Within r2SCAN + spin-orbit coupling, ScTi4Co5 (P4/mmm, no. 123) is found to have a spin contribution to the magnetization of 0.32 T. Within r2SCAN + spin-orbit coupling, ScNiRhAu (Pmmm) is found to have a spin contribution to the magnetization of 0.11 T. Within r2SCAN + spin-orbit coupling, Ti3Cu4Ge4 (Immm, no. 71) is found to have a spin contribution to the magnetization of 0.10 T. Within r2SCAN + spin-orbit coupling, Ni9CuSn2 (P4/mmm, no. 123) is found to have a spin contribution to the magnetization of 0.24 T. Within r2SCAN + spin-orbit coupling, CrCoAs (Pnma, no. 62) is found to have a spin contribution to the magnetization of 0.29 T. Within r2SCAN + spin-orbit coupling, FeCrF6 (R-3, no. 148) is found to have a spin contribution to the magnetization of 0.24 T. Within r2SCAN + spin-orbit coupling, Fe4Ni15Ge (P4/mmm, no. 123) is found to have a spin contribution to the magnetization of 1.19 T. Within r2SCAN + spin-orbit coupling, VFeCoNi (Pmmm, no. 47) is found to have a spin contribution to the magnetization of 0.48 T. Within r2SCAN + spin-orbit coupling, NiRh6Zn (C2/m, no. 12) is found to have a spin contribution to the magnetization of 0.19 T. Within r2SCAN + spin-orbit coupling, HfNbNi2Si4 (P4mm, no. 99) is found to have a spin contribution to the magnetization of 0.13 T. TlMnVF6 (C2, no. 5) was studied in r2SCAN + spin-orbit coupling, where its spin contribution to the magnetization equals 0.53 T. Within r2SCAN + spin-orbit coupling, Mg2MnGaN4 (Pmn21) is found to have a spin contribution to the magnetization of 0.25 T. Within r2SCAN + spin-orbit coupling, Mg2Cr3O8 (P-1) is found to have a spin contribution to the magnetization of 0.52 T. HfCo4Ir (F-43m, no. 216) was studied in r2SCAN + spin-orbit coupling, where its spin contribution to the magnetization equals 1.10 T. Within r2SCAN + spin-orbit coupling, Co4Ni7Ir (P-1) is found to have a spin contribution to the magnetization of 1.17 T. Within r2SCAN + spin-orbit coupling, Fe3Co4Ge2 (P-3m1, no. 164) is found to have a spin contribution to the magnetization of 1.62 T. Mn3PdPt4 (Cmmm, no. 65) was studied in r2SCAN + spin-orbit coupling, where its spin contribution to the magnetization equals 0.41 T. Within r2SCAN + spin-orbit coupling, Ni2Cu (Cmcm, no. 63) is found to have a spin contribution to the magnetization of 0.41 T. manganese(II) chromite (Fd-3m, no. 227) was studied in r2SCAN + spin-orbit coupling, where its spin contribution to the magnetization equals 0.15 T. Measurements on it find a saturation moment per atom of 0.171 μB (spinel). Within r2SCAN + spin-orbit coupling, Ni4Rh2Zn (C2/m, no. 12) is found to have a spin contribution to the magnetization of 0.61 T. Within r2SCAN + spin-orbit coupling, Fe21Al2B6 (Fm-3m, no. 225) is found to have a spin contribution to the magnetization of 1.91 T. Fe5Ga3 (Cmmm) was studied in r2SCAN + spin-orbit coupling, where its spin contribution to the magnetization equals 1.50 T. VFeIr2 (P4/mmm) was studied in r2SCAN + spin-orbit coupling, where its spin contribution to the magnetization equals 0.42 T. Fe3Pt4Ga (Pmmm, no. 47) was studied in r2SCAN + spin-orbit coupling, where its spin contribution to the magnetization equals 1.11 T. Ti5MoMn6 (Immm) was studied in r2SCAN + spin-orbit coupling, where its spin contribution to the magnetization equals 0.23 T. Sc3CoRu2Sn3 (P-62m, no. 189) was studied in r2SCAN + spin-orbit coupling, where its spin contribution to the magnetization equals 0.07 T. Ni7Pd (P-6m2, no. 187) was studied in r2SCAN + spin-orbit coupling, where its spin contribution to the magnetization equals 0.75 T. Within r2SCAN + spin-orbit coupling, NbFe2Pt (P4/mmm, no. 123) is found to have a spin contribution to the magnetization of 0.61 T. Within r2SCAN + spin-orbit coupling, WMnB (Pnma, no. 62) is found to have a spin contribution to the magnetization of 0.70 T. Y2CoCu (Amm2, no. 38) was studied in r2SCAN + spin-orbit coupling, where its spin contribution to the magnetization equals 0.09 T. mooihoekite Cu9Fe9S16 was studied in r2SCAN + spin-orbit coupling, where its spin contribution to the magnetization equals 0.06 T. Within r2SCAN + spin-orbit coupling, ScMnFe2C (P4/mmm) is found to have a spin contribution to the magnetization of 1.34 T.